* Sr3CoScO6 (R-3c): r2SCAN+U vibrational Helmholtz free energy at 50 K 60 meV/atom, vibrational Helmholtz free energy at 100 K 59 meV/atom, vibrational Helmholtz free energy at 200 K 50 meV/atom, vibrational Helmholtz free energy at 298 K 33 meV/atom, vibrational Helmholtz free energy at 600 K -56 meV/atom, vibrational Helmholtz free energy at 1000 K -231 meV/atom
* largely disordered YZr on amorphous Al2O3 with 2 O/nm² between them: r2SCAN with HSE06 band edges (remark: a learned potential made the glass; doubtful) p-SBH 5.077 eV
* cubic Ti₆ZnBi (Pm3̄, #200): r²SCAN Ti 3d PDOS at EF (states/eV/Ti atom) 1.53, Zn 3d PDOS at EF (states/eV/Zn atom) 0.038, Bi 6s PDOS at EF (states/eV/Bi atom) 0.015, Bi 6p PDOS at EF (states/eV/Bi atom) 0.16
* orthorhombic In (Cmce, #64), no spin: r²SCAN calculated energy gap 0.00 eV [experiment: In (I4/mmm): band gap 0 eV (a metal, no gap)]
* tetragonal Y₆Zn₂Al₃In (I4mm, #107): PET-OMat-S (machine-learned potential) polycrystalline shear modulus in the Voigt-Reuss-Hill approximation 32.23 GPa, Hill-averaged Young's modulus 82.20 GPa, highest zone-center phonon frequency of the computed cell 257.5 1/cm, formation energy referenced to the P4/mmm phases of Y₃ZnAl₂ and Y₃ZnIn₂ 6.419 meV/atom, isotropic Poisson ratio (VRH) 0.275, longitudinal wave velocity of the polycrystalline aggregate 4.559 km s⁻¹
* monoclinic Na₂TlInS₄ (P2/m, #10): r²SCAN average electron effective mass 0.40 m_0
* monoclinic TiTe₃ (P2₁/m, #11): r2SCAN+D4 density 6.50 g/cm3, E_compound − E_competing phases 45 meV/atom, DOS(EF) 0.34 per eV per atom
* triclinic As₉S₇ (P1, #1): DD-r2SCANH with spin-orbit coupling calculated energy gap 2.52 eV
* zinc-blende CdTe: BLYP heat of formation -0.55 eV per atom [experiment: formation enthalpy -92.5 kJ/mol, or -0.479 eV/atom (single crystal, 298 K)]
* beta-BeO, +0.5% biaxial strain in the (001) plane: GGA-PBEsol calculated minimum direct energy gap 7.023 eV [experiment: unstrained BeO (P63mc): band gap 10.59 eV (ground-state structure, not zinc-blende; at Γ)]
* monoclinic KNa₂TlBrCl₃ (Pm, #6), +3% biaxial strain in the (001) plane, other dimensions held: CAM-B3LYP lowest zone-centre optic mode frequency (negative when imaginary) 40.02 1/cm
* monoclinic SrTcO₄I (C2/m, #12): r2SCAN+rVV10 mean atomic volume 23.2 Å3/atom